Simulation summary

Ni₂ScSbO₆ in R3, #146, evaluated at temperature T = 600 K
functional: r2SCAN+U
frequency at 50% cumulative lattice thermal conductivity for 100 nm grains: 95 cm⁻¹
frequency at 90% cumulative lattice thermal conductivity for 100 nm grains: 218 cm⁻¹